DFT results

diamond(111) covered by CaMg2 by r2SCAN with HSE06 band edges (remark: this method failed its lab check) -> Schottky barrier Φ_n 4.04 eV, Schottky barrier Φ_p 1.26 eV
WNi2Se4 (I-42m, tetragonal), 600 K by r2SCAN+rVV10 -> phonon thermal conductivity (κ_ph) 1.6 W/(m K), lattice thermal conductivity κ_pure of isotopically pure material 1.7 W/(m K), phonon thermal conductivity κ_ph in grains of size 100 nm 1.3 W/(m K), lattice thermal diffusivity 0.91 mm²/s, C_V/V 1.80 MJ/(m³ K), anharmonic linewidth/frequency (heat-capacity-weighted, %) 3.4